Computed values

- Li3VO4 (Pmn21), V 2p core level, reference: vanadium, in space group 229: r2SCAN binding energy below the valence band edge 514.24 eV, core-electron binding energy shift (ΔCEBE) 2.14 eV, initial-state CLS -0.37 eV, relaxation contribution to the binding energy shift 2.51 eV
- CaSn(BO3)2 (R-3), O 1s core level: HSE06 binding energy below the valence band edge 527.32 eV